First-principles data

r2SCAN run on Zr6Al7 [R-3m] finished: imaginary dielectric function ε_2 (interband only) at 3 eV = 16, imaginary dielectric function ε_2 (interband only) at 5 eV = 11
r2SCAN run on Al8Ba3Y [R3m, no. 160] finished: imaginary dielectric function ε_2 (interband only) at 3 eV = 14, imaginary dielectric function ε_2 (interband only) at 5 eV = 5.3
r2SCAN run on CuTiV2 [P4mm, no. 99] finished: imaginary dielectric function ε_2 (interband only) at 3 eV = 16, imaginary dielectric function ε_2 (interband only) at 5 eV = 10
r2SCAN run on Al8MgSr3 [R3m, no. 160] finished: imaginary dielectric function ε_2 (interband only) at 0.5 eV = 86, imaginary dielectric function ε_2 (interband only) at 0.75 eV = 53, imaginary dielectric function ε_2 (interband only) at 1 eV = 38, imaginary dielectric function ε_2 (interband only) at 1.25 eV = 30, imaginary dielectric function ε_2 (interband only) at 1.5 eV = 24, imaginary dielectric function ε_2 (interband only) at 2 eV = 19
r2SCAN+rVV10 run on BaLaPtTe3 [Cmcm, no. 63] finished: imaginary dielectric function ε_2 (interband only) at 0.5 eV = 9.1, imaginary dielectric function ε_2 (interband only) at 0.75 eV = 14, imaginary dielectric function ε_2 (interband only) at 1 eV = 5.8, imaginary dielectric function ε_2 (interband only) at 1.25 eV = 1.6, imaginary dielectric function ε_2 (interband only) at 1.5 eV = 2.1, imaginary dielectric function ε_2 (interband only) at 2 eV = 2.7
r2SCAN+rVV10 run on LaSe6Sr5 [C2/m, no. 12] finished: imaginary dielectric function ε_2 (interband only) at 3 eV = 0.09, imaginary dielectric function ε_2 (interband only) at 5 eV = 5.4
r2SCAN run on Ba2Ca3Pt2 [C2/m, no. 12] finished: imaginary dielectric function ε_2 (interband only) at 3 eV = 6.1, imaginary dielectric function ε_2 (interband only) at 5 eV = 3.6
r2SCAN run on AlPt2SnSr [P4/nmm, no. 129] finished: imaginary dielectric function ε_2 (interband only) at 0.5 eV = 70, imaginary dielectric function ε_2 (interband only) at 0.75 eV = 54, imaginary dielectric function ε_2 (interband only) at 1 eV = 33, imaginary dielectric function ε_2 (interband only) at 1.25 eV = 19, imaginary dielectric function ε_2 (interband only) at 1.5 eV = 15, imaginary dielectric function ε_2 (interband only) at 2 eV = 8.3
r2SCAN run on Nb4Sb4Ta [I4/m, no. 87] finished: imaginary dielectric function ε_2 (interband only) at 3 eV = 16, imaginary dielectric function ε_2 (interband only) at 5 eV = 12
r2SCAN run on B4CrTh [Pbam, no. 55] finished: imaginary dielectric function ε_2 (interband only) at 0.5 eV = 38, imaginary dielectric function ε_2 (interband only) at 0.75 eV = 31, imaginary dielectric function ε_2 (interband only) at 1 eV = 23, imaginary dielectric function ε_2 (interband only) at 1.25 eV = 18, imaginary dielectric function ε_2 (interband only) at 1.5 eV = 18, imaginary dielectric function ε_2 (interband only) at 2 eV = 16
r2SCAN+rVV10 run on As3Se4TeY8 [R-3m, no. 166] finished: imaginary dielectric function ε_2 (interband only) at 0.5 eV = 30, imaginary dielectric function ε_2 (interband only) at 0.75 eV = 22, imaginary dielectric function ε_2 (interband only) at 1 eV = 8.9, imaginary dielectric function ε_2 (interband only) at 1.25 eV = 4.0, imaginary dielectric function ε_2 (interband only) at 1.5 eV = 2.6, imaginary dielectric function ε_2 (interband only) at 2 eV = 1.6
r2SCAN run on FeRhSi [P4/nmm, no. 129] finished: imaginary dielectric function ε_2 (interband only) at 3 eV = 15, imaginary dielectric function ε_2 (interband only) at 5 eV = 8.1